formula; space group; system; method; remark; result
strontium orthogermanate; P21/c, No. 14; O-site Cl, site 4e at 0.14 0.17 0.14, in the growth that favours it most; r2SCAN with HSE06 band edges; -; "defect formation energy of the +1 charge state for EF at the valence band edge -1.51 eV; defect formation energy of the -1 charge state for EF at the valence band edge 7.20 eV"
chalcopyrite silver gallium disulfide; I-42d, No. 122; Ga-site Co, in the growth that favours it most; r2SCAN with HSE06 band edges; -; "defect formation energy of the +2 charge state for EF at the valence band edge 0.77 eV; defect formation energy of the +1 charge state for EF at the valence band edge 0.90 eV; defect formation energy of the 0 charge state for EF at the valence band edge 0.67 eV; defect formation energy of the -1 charge state for EF at the valence band edge 1.56 eV; defect formation energy of the -2 charge state for EF at the valence band edge 4.46 eV"
zinc-blende indium monophosphide; F-43m, No. 216; P-site Se, in the growth that favours it most; r2SCAN+rVV10 with HSE06 band edges; further charges may be stable; "defect formation energy of the +1 charge state for EF at the valence band edge -0.78 eV; defect formation energy of the 0 charge state for EF at the valence band edge 0.63 eV"
La6WO12; R-3, No. 148; La self-interstitial, in the growth that favours it most; r2SCAN with HSE06 band edges; further charges may be stable; "defect formation energy of the +3 charge state for EF at the valence band edge -5.66 eV; defect formation energy of the +2 charge state for EF at the valence band edge -2.60 eV; defect formation energy of the +1 charge state for EF at the valence band edge 0.85 eV; defect formation energy of the 0 charge state for EF at the valence band edge 4.12 eV"
SrCa2BiN; P4/mmm, No. 123; Ca-site Li, in the growth that favours it most; r2SCAN+rVV10 with HSE06 band edges; -; "defect formation energy of the 0 charge state for EF at the valence band edge 0.93 eV; defect formation energy of the -1 charge state for EF at the valence band edge 0.93 eV"
GeSiS3; P21/c, No. 14; Si self-interstitial, in the growth that favours it most; r2SCAN+rVV10 with HSE06 band edges; -; defect formation energy of the -2 charge state for EF at the valence band edge 7.54 eV
RbTmO2; R-3m; Cl on O's site, in the growth that favours it most; r2SCAN with HSE06 band edges; further charges may be stable; defect formation energy of the 0 charge state for EF at the valence band edge 4.60 eV
scheelite-type BaWO4; I41/a; Cl on O's site, in the growth that favours it most; r2SCAN with HSE06 band edges; -; "defect formation energy of the 0 charge state for EF at the valence band edge 2.17 eV; defect formation energy of the -1 charge state for EF at the valence band edge 7.50 eV"
ZrSnF6; P2/c, No. 13; F-site S, site 4g at 0.24 0.31 0.42, in the growth that favours it most; r2SCAN+rVV10 with HSE06 band edges; further charges may be stable; "defect formation energy of the 0 charge state for EF at the valence band edge 2.49 eV; defect formation energy of the -1 charge state for EF at the valence band edge 4.42 eV"
La3YO6; R-3, No. 148; Y on the La site, in the growth that favours it most; r2SCAN with HSE06 band edges; -; "defect formation energy of the +1 charge state for EF at the valence band edge -0.36 eV; defect formation energy of the 0 charge state for EF at the valence band edge 0.29 eV; defect formation energy of the -1 charge state for EF at the valence band edge 5.42 eV; defect formation energy of the -2 charge state for EF at the valence band edge 11.53 eV"
Sr2CuGaO3S; P4/nmm, No. 129; O vacancy, site 4f at 0.75 0.25 0.29, in the growth that favours it most; r2SCAN with HSE06 band edges; further charges may be stable; "defect formation energy of the +2 charge state for EF at the valence band edge 0.72 eV; defect formation energy of the +1 charge state for EF at the valence band edge 1.65 eV; defect formation energy of the 0 charge state for EF at the valence band edge 2.66 eV"
ordered Hf0.75Ti0.25O2; P-1, No. 2; O-site N, site 2i at 0.04 0.03 0.62, in the growth that favours it most; r2SCAN with HSE06 band edges; further charges may be stable; "defect formation energy of the +3 charge state for EF at the valence band edge -1.57 eV; defect formation energy of the +1 charge state for EF at the valence band edge 1.06 eV; defect formation energy of the 0 charge state for EF at the valence band edge 2.74 eV; defect formation energy of the -1 charge state for EF at the valence band edge 4.16 eV"
Sr3Co(CN)3; P63/m; S on N's site, in the growth that favours it most; r2SCAN with HSE06 band edges; further charges may be stable; "defect formation energy of the +1 charge state for EF at the valence band edge 3.10 eV; defect formation energy of the -1 charge state for EF at the valence band edge 4.26 eV; defect formation energy of the -2 charge state for EF at the valence band edge 5.41 eV; defect formation energy of the -3 charge state for EF at the valence band edge 7.31 eV"
Ta2O3(TeO3)2; P21/c, No. 14; Te vacancy, site 4e at 0.13 0.64 0.82, in the growth that favours it most; r2SCAN with HSE06 band edges; -; "defect formation energy of the +2 charge state for EF at the valence band edge 2.25 eV; defect formation energy of the +1 charge state for EF at the valence band edge 3.16 eV; defect formation energy of the 0 charge state for EF at the valence band edge 4.77 eV; defect formation energy of the -1 charge state for EF at the valence band edge 7.29 eV; defect formation energy of the -2 charge state for EF at the valence band edge 9.42 eV; defect formation energy of the -4 charge state for EF at the valence band edge 13.73 eV"
AgCuHgSiSe4; I-4, No. 82; Cu vacancy, in the growth that favours it most; r2SCAN with HSE06 band edges; -; "defect formation energy of the 0 charge state for EF at the valence band edge 0.71 eV; defect formation energy of the -1 charge state for EF at the valence band edge 0.75 eV"
RbTmP4O12; P21/c, No. 14; O-site F, site 4e at 0.37 0.03 0.34, in the growth that favours it most; r2SCAN with HSE06 band edges; -; "defect formation energy of the +1 charge state for EF at the valence band edge -2.78 eV; defect formation energy of the 0 charge state for EF at the valence band edge 2.57 eV; defect formation energy of the -1 charge state for EF at the valence band edge 6.67 eV"